DFT results

Compound & Symmetry & System & Functional & Remark & Result \\
\hline
B3NbRh & Cmcm, No. 63 & - & r2SCAN meta-GGA & - & elastic constant (C11) 497 GPa; elastic constant (C12) 186 GPa; elastic constant (C13) 198 GPa; elastic constant (C22) 602 GPa; elastic constant (C23) 173 GPa; elastic constant (C33) 531 GPa \\
Au3Ca3Ge & C2/m, No. 12 & - & r2SCAN meta-GGA & - & resistivity times mean free path along worst axis 69.1 ×10⁻¹⁶ Ω m² \\
BiLa2Pd4Sn3 & P-4m2, No. 115 & - & r2SCAN meta-GGA & - & wavelength (dip in reflectance) 460 nm; reflectance (dip in reflectance) 35 % \\
clinopyroxene CaGe2MgO6 & - & conduction-band electrons & r2SCAN + SOC & - & Seebeck coefficient at 900 K (doping 1e+18 per cm³) -524 μV/K; Seebeck coefficient at 900 K (doping 1e+19 per cm³) -327 μV/K; Seebeck coefficient at 900 K (doping 1e+20 per cm³) -148 μV/K \\
As2S2Se & R-3m, No. 166 & ε_biax = +1.5% in the (0001) plane & SOGGA & - & electron effective mass 0.16 m_e \\
In2CrSnBr6 & P-1 & - & r2SCAN+U+rVV10 & - & electron mass (at 28° from [11−1]) 4.5 m_e; electron mass (at 20° from [111]) 15 m_e; electron mass (at 19° from [1−1−1]) 20 m_e \\
TiVN2 & C2/m & - & r2SCAN meta-GGA & - & volume 9.2 Å³/atom \\
MgCdTe2 & Fdd2 & - & HSE06 hybrid DFT & - & volume 34.5 Å³/atom \\
C4TaWZr2 & Pmm2, No. 25 & - & HSE06 hybrid DFT & - & calculated band gap 0.00 eV \\
MgN2Ti & Pnma, No. 62 & p-type conduction & r2SCAN + SOC & The undoped crystal's own electrons and holes change the coefficient by 10 μV/K or more up to 10¹⁸ per cm³ at 900 K, and the second set's often at heavier doping and lower temperature too. Those values hang on the gap, and on giving electrons and holes the same relaxation time. r2SCAN usually makes a gap too narrow. HSE06 gives these bands a gap of 1.65 eV & highest power factor over relaxation time (300 K) 3.4 ×10¹⁰ W/(m K² s); highest power factor over relaxation time (600 K) 9.5 ×10¹⁰ W/(m K² s); highest power factor over relaxation time (900 K) 17 ×10¹⁰ W/(m K² s) \\
SrMgNI & P63mc & - & DFT (PBEsol) & - & lowest optical phonon at the zone centre (negative if imaginary) 34.36 cm⁻¹; mean electronic relative permittivity 6.384; long-wavelength refractive index (mean over directions) 2.527 \\
Cs3HO8Se2 & P21/m, No. 11 & - & r2SCAN meta-GGA & - & energy above hull 0.0 meV/atom; cohesive energy 3.69 eV/atom; density 4.17 g/cm³ \\
BeGeAs2 & I-42d & Li on Be's site & HSE06 hybrid DFT & - & transition level above valence band (0/-1) 0.04 eV; transition level below conduction band (0/-1) 1.26 eV \\
Al20LaTi2 & Fd-3m, No. 227 & - & r2SCAN meta-GGA & - & magnetic moment 0.00 μB/atom \\
As2O9Zn4 & P21/c, No. 14 & N substituting for O, 4e Wyckoff site, (x, y, z) = (0.28, 0.18, 0.15) & r2SCAN with HSE06 band edges & - & emission width at 300 K (electron capture at charge 0) 0.65 eV \\
As2Ca3F & C2/c, No. 15 & - & HSE06 hybrid DFT & - & calculated band gap 1.44 eV \\